First-principles data

| crystal | symmetry | theory | result |
|---|---|---|---|
| CsBe4Sb3 | P4/mmm | GGA-PBEsol | unit cell volume 181.2 Å³; number of formula units Z 1 |
| monoclinic In2Cu2Te3S | No. 5 | PET-OMat-S (machine-learned potential) | unit cell volume (16 atoms) 456.6 Å³ |
| rhombohedral GaAlMg3O6 | No. 160 | GGA-PBEsol | unit cell volume (hexagonal axes) 358.6 Å³; number of atoms in the cell 33 |
| tetragonal TiPbBa2O6 | No. 99 | GGA-PBE | unit cell volume (10 atoms) 149.2 Å³ |